compound & space group & system & theory & result & lab value \\
\hline
PtAu$_5$ & Cmmm, no. 65 & - & r2SCAN & energy above the ground-state hull 13 meV atom⁻¹; cohesive energy (E$_{coh}$) 3.79 eV per atom; density of states at the Fermi level 0.29 per eV per atom; bare linear specific-heat coefficient γ$_b$ 4.02 mJ/(mol K²); ρ 19.09 g cm⁻³; E$_{form}$ (SOC) 0.012 eV per atom & - \\
Sc$_2$MnCu$_3$ & P6$_3$/mmc, no. 194 & - & r2SCAN & energy above the ground-state hull 40 meV atom⁻¹; cohesive energy (E$_{coh}$) 4.02 eV per atom; density of states at the Fermi level 0.68 per eV per atom; bare linear specific-heat coefficient γ$_b$ 9.60 mJ/(mol K²); ρ 6.02 g cm⁻³ & - \\
CaMn$_6$As$_4$ & P-6m2, no. 187 & - & r2SCAN & energy above the ground-state hull 92 meV atom⁻¹; cohesive energy (E$_{coh}$) 3.52 eV per atom; density of states at the Fermi level 0.10 per eV per atom; bare linear specific-heat coefficient γ$_b$ 2.5 mJ/(mol K²); ρ 5.85 g cm⁻³ & - \\
Nb12MoW3 & I4/mmm & -0.5% biaxial strain in the (001) plane & PBEsol+DMFT & γ$_{el}$ 44.19 mJ/(mol K²) & - \\
CuAu$_6$Ge & I4/mmm, no. 139 & - & r2SCAN & energy above the ground-state hull 77 meV atom⁻¹; cohesive energy (E$_{coh}$) 3.48 eV per atom; density of states at the Fermi level 0.29 per eV per atom; bare linear specific-heat coefficient γ$_b$ 5.36 mJ/(mol K²); ρ 16.33 g cm⁻³; E$_{form}$ (SOC) 0.059 eV per atom & - \\
Ca$_3$Si$_2$P$_4$ & P2$_1$/c, no. 14 & - & r2SCAN & heat capacity at 50 K and constant volume 32.4 J/(mol K); heat capacity at 100 K and constant volume 100.8 J/(mol K); heat capacity at 200 K and constant volume 171.0 J/(mol K); heat capacity at 298 K and constant volume 196.2 J/(mol K); heat capacity at 600 K and constant volume 216.9 J/(mol K); heat capacity at 1000 K and constant volume 221.4 J/(mol K) & - \\
Mg$_3$Sb$_2$ & P-3m1, no. 164 & - & r²SCAN+rVV10 & heat capacity at 50 K and constant volume 43.5 J/(mol K); heat capacity at 100 K and constant volume 83.0 J/(mol K); heat capacity at 200 K and constant volume 110.5 J/(mol K); heat capacity at 298 K and constant volume 118.0 J/(mol K); heat capacity at 600 K and constant volume 123.0 J/(mol K); heat capacity at 1000 K and constant volume 124.0 J/(mol K) & heat capacity 120 J/(mol K) (290 to 373 K) \\
monoclinic Ta$_6$S & - & - & r2SCAN & entropy of lattice vibrations at 50 K 25.9 J/(mol K); entropy of lattice vibrations at 100 K 86.8 J/(mol K); entropy of lattice vibrations at 200 K 182.0 J/(mol K); entropy of lattice vibrations at 298 K 245.7 J/(mol K); entropy of lattice vibrations at 600 K 364.0 J/(mol K); entropy of lattice vibrations at 1000 K 452.2 J/(mol K) & - \\
C$_{24}$H$_{12}$Cl$_4$N$_4$O$_2$S$_8$ & P-1, no. 2 & - & r²SCAN+rVV10 & energy above the ground-state hull 344 meV atom⁻¹; cohesive energy (E$_{coh}$) 4.94 eV per atom; density of states at the Fermi level 0.10 per eV per atom; bare linear specific-heat coefficient γ$_b$ 12.4 mJ/(mol K²); ρ 1.93 g cm⁻³ & - \\
Sr$_2$Cu$_2$O$_5$ & Ima2, no. 46 & - & r2SCAN & energy above the ground-state hull 110 meV atom⁻¹; cohesive energy (E$_{coh}$) 4.55 eV per atom; density of states at the Fermi level 0.23 per eV per atom; bare linear specific-heat coefficient γ$_b$ 4.95 mJ/(mol K²); ρ 5.43 g cm⁻³ & - \\
C8H5KO4 & Pca21 & - & r²SCAN+rVV10 & heat capacity at 50 K and constant volume 47 J/(mol K); heat capacity at 100 K and constant volume 92 J/(mol K); heat capacity at 200 K and constant volume 146 J/(mol K); heat capacity at 298 K and constant volume 191 J/(mol K); heat capacity at 600 K and constant volume 299 J/(mol K); heat capacity at 1000 K and constant volume 367 J/(mol K) & - \\
Ru$_2$HfSi & P4/mmm, no. 123 & - & r2SCAN & energy above the ground-state hull 70 meV atom⁻¹; cohesive energy (E$_{coh}$) 6.68 eV per atom; density of states at the Fermi level 0.07 per eV per atom; bare linear specific-heat coefficient γ$_b$ 0.64 mJ/(mol K²); ρ 11.68 g cm⁻³; E$_{form}$ (SOC) -0.778 eV per atom & - \\
Ta$_2$Mn$_3$Fe & R-3m, no. 166 & - & r2SCAN & cohesive energy (E$_{coh}$) 5.11 eV per atom; density of states at the Fermi level 0.89 per eV per atom; bare linear specific-heat coefficient γ$_b$ 12.66 mJ/(mol K²); ρ 11.86 g cm⁻³; E$_{form}$ (SOC) -0.072 eV per atom & - \\
Sc$_5$Si$_2$S$_2$ & Cmce, no. 64 & - & r2SCAN & energy above the ground-state hull 78 meV atom⁻¹; cohesive energy (E$_{coh}$) 5.26 eV per atom; density of states at the Fermi level 0.66 per eV per atom; bare linear specific-heat coefficient γ$_b$ 13.86 mJ/(mol K²); ρ 3.51 g cm⁻³ & - \\
ScZr$_2$Ni & Cmcm, no. 63 & - & r2SCAN & energy above the ground-state hull 52 meV atom⁻¹; cohesive energy (E$_{coh}$) 5.23 eV per atom; density of states at the Fermi level 0.93 per eV per atom; bare linear specific-heat coefficient γ$_b$ 8.76 mJ/(mol K²); ρ 5.97 g cm⁻³ & - \\
Mn$_5$CrO$_8$ & C2/m, no. 12 & - & r²SCAN+U & heat capacity at 50 K and constant volume 27 J/(mol K); heat capacity at 100 K and constant volume 94 J/(mol K); heat capacity at 200 K and constant volume 207 J/(mol K); heat capacity at 298 K and constant volume 267 J/(mol K); heat capacity at 600 K and constant volume 325 J/(mol K); heat capacity at 1000 K and constant volume 340 J/(mol K) & - \\
Sc$_3$Ag$_2$Al$_4$ & C2/m, no. 12 & - & r2SCAN & energy above the ground-state hull 25 meV atom⁻¹; cohesive energy (E$_{coh}$) 4.01 eV per atom; density of states at the Fermi level 0.61 per eV per atom; bare linear specific-heat coefficient γ$_b$ 12.87 mJ/(mol K²); ρ 4.53 g cm⁻³ & - \\
MoZrSeTe$_3$ & P3m1, no. 156 & [11-20]–[0001] shear strain: +2.25% & PBEsol+DMFT & γ$_{el}$ 2.514 mJ/(mol K²) & - \\
Co$_2$GaGe & Fm-3m, no. 225 & +4.5% biaxial strain in (001), no Poisson relaxation & PBEsol+DMFT & γ$_{el}$ 20.300 mJ/(mol K²) & - \\
TlCuOsO$_5$ & C2/c, no. 15 & - & r2SCAN & energy above the ground-state hull 52 meV atom⁻¹; cohesive energy (E$_{coh}$) 4.47 eV per atom; density of states at the Fermi level 0.10 per eV per atom; bare linear specific-heat coefficient γ$_b$ 1.92 mJ/(mol K²); ρ 8.28 g cm⁻³; E$_{form}$ (SOC) -0.912 eV per atom & - \\
fergusonite LuNbO$_4$ & C2/c, no. 15 & temperature: 300 & PET-OMat, anharmonic (SCPH), at 300 K, on a structure that the potential relaxed and DFT didn't & mean atomic volume at room temperature by SCPH with a machine-learned force field (MLFF) 12.26 Å³ per atom; vibrational entropy at room temperature from SCPH with a machine-learning potential 124.8 J/(mol K) & - \\
Rh$_2$IrPt$_2$ & Immm, no. 71 & - & r2SCAN & energy above the ground-state hull 18 meV atom⁻¹; cohesive energy (E$_{coh}$) 5.90 eV per atom; density of states at the Fermi level 1.31 per eV per atom; bare linear specific-heat coefficient γ$_b$ 15.45 mJ/(mol K²); ρ 18.14 g cm⁻³; E$_{form}$ (SOC) -0.028 eV per atom & - \\
Ti2Rh9Sn & P4/mmm & - & r2SCAN & energy above the ground-state hull 0.0 meV atom⁻¹; cohesive energy (E$_{coh}$) 5.68 eV per atom; density of states at the Fermi level 0.78 per eV per atom; bare linear specific-heat coefficient γ$_b$ 22.0 mJ/(mol K²); ρ 11.01 g cm⁻³; E$_{form}$ (SOC) -0.544 eV per atom & - \\
α-Sr2VO4 & I4/mmm & - & PBEsol+DMFT & γ$_{el}$ 34.734 mJ/(mol K²) & - \\
LaY$_4$Mg$_5$ & P4/mmm, no. 123 & - & r2SCAN & energy above the ground-state hull 5 meV atom⁻¹; cohesive energy (E$_{coh}$) 3.01 eV per atom; density of states at the Fermi level 1.05 per eV per atom; bare linear specific-heat coefficient γ$_b$ 24.7 mJ/(mol K²); ρ 3.59 g cm⁻³ & - \\
Mg$_3$TaON$_3$ & R3m, no. 160 & - & r²SCAN, harmonic, at constant volume & constant-volume heat capacity at 298 K (r2SCAN, harmonic approximation) 144.8 J/(mol K) & - \\
LaHfPd2 & P4/mmm & - & r2SCAN & energy above the ground-state hull 65 meV atom⁻¹; cohesive energy (E$_{coh}$) 5.32 eV per atom; density of states at the Fermi level 0.73 per eV per atom; bare linear specific-heat coefficient γ$_b$ 6.84 mJ/(mol K²); ρ 10.39 g cm⁻³; E$_{form}$ (SOC) -0.700 eV per atom & - \\
Ba2CaAu3Bi4 & P-4m2 & - & r²SCAN+rVV10 & energy above the ground-state hull 84 meV atom⁻¹; cohesive energy (E$_{coh}$) 3.53 eV per atom; density of states at the Fermi level 0.15 per eV per atom; bare linear specific-heat coefficient γ$_b$ 3.5 mJ/(mol K²); ρ 9.60 g cm⁻³; E$_{form}$ (SOC) -0.679 eV per atom & - \\
Sc4TiO8 & Amm2 & - & r²SCAN, harmonic, at constant volume & constant-volume heat capacity at 298 K (r2SCAN, harmonic approximation) 242 J/(mol K) & - \\
RbNa(NH$_2$)$_2$ & Pnma, no. 62 & - & r²SCAN+rVV10 & heat capacity at 50 K and constant volume 32.8 J/(mol K); heat capacity at 100 K and constant volume 67.2 J/(mol K); heat capacity at 200 K and constant volume 105.6 J/(mol K); heat capacity at 298 K and constant volume 124.8 J/(mol K); heat capacity at 600 K and constant volume 148.0 J/(mol K); heat capacity at 1000 K and constant volume 164.0 J/(mol K) & - \\
Cu5Sn4 with Ni on 6 of 15 Cu sites and In on 6 of 12 Sn sites & - & - & r2SCAN & relative volume change upon formation from the pure elements -7.95 %; formation enthalpy -0.136 eV/atom; energy relative to the lowest-energy decomposition products 0.0079 eV/atom & - \\
MnSn$_2$(BO$_3$)$_2$ & C2/m, no. 12 & - & r²SCAN+U+rVV10 & entropy of lattice vibrations at 50 K 26 J/(mol K); entropy of lattice vibrations at 100 K 70 J/(mol K); entropy of lattice vibrations at 200 K 155 J/(mol K); entropy of lattice vibrations at 298 K 224 J/(mol K); entropy of lattice vibrations at 600 K 375 J/(mol K); entropy of lattice vibrations at 1000 K 503 J/(mol K) & - \\